{"compound": "TiTeF8", "space_group": "P21", "method": "r²SCAN+rVV10", "energy above competing phases [meV/atom]": 8, "cohesive energy [eV/atom]": 4.41}
{"compound": "monoclinic Ba2NiO6Pt", "space_group": "P21/m", "method": "r²SCAN+U", "energy above competing phases [meV/atom]": 6}
{"compound": "monoclinic AsP3Y5", "space_group": "Cm", "method": "HSE06", "energy above competing phases [meV/atom]": 10}
{"compound": "tetragonal F9K7Mg3O12Os2Ta2", "space_group": "P4/nmm", "method": "r²SCAN+rVV10", "energy above competing phases [meV/atom]": 14}